DFT results

Within LDA, La2BiO2 in I4/mmm is found to have a cell volume of 223.1 Å³ and a number of formula units Z of 2.
SrBi2ZrO6 in R-3 was studied in optB88-vdW, where its cell volume (hexagonal axes, 30 atoms) equals 492.3 Å³ and its volume per atom equals 16.41 Å³.
Al3GaGeSb2Te in Cm was studied in r²SCAN, where its cell volume equals 448.9 Å³ and its number of atoms in the cell equals 16.
Within r2SCAN+rVV10, Bi2TaO5 in P2_1/c is found to have a cell volume of 482.6 Å³ and a number of formula units Z of 4.
Ge3Si in C2/m was studied in PET-OMat-S (machine-learned potential), where its cell volume equals 366.0 Å³, its number of atoms in the cell equals 16 and its volume per atom equals 22.88 Å³.
WMo3Se8 in P-6m2 was studied in GFN1-xTB (tight binding), where its cell volume equals 236.9 Å³ and its number of atoms in the cell equals 12.
BeCo2O4 in P6_3mc was studied in r2SCAN+U+rVV10, where its cell volume (Z = 4) equals 225.4 Å³.
AuCdSn3 in R-3m was studied in PBEsol, where its cell volume (hexagonal axes) equals 861.6 Å³ and its number of formula units Z equals 6.
FePd4P in Cmcm was studied in r²SCAN, where its cell volume (Z = 4) equals 351.1 Å³.
Within PBEsol, GdRh2 in Fd-3m is found to have a cell volume (Z = 8) of 415.2 Å³.
PtSeS in P3m1 was studied in rev-vdW-DF2, where its cell volume (3 atoms) equals 57.55 Å³.
CSi3 in Pmn2_1 was studied in PBEsol, where its cell volume (Z = 2) equals 114.3 Å³ and its volume per atom equals 14.29 Å³.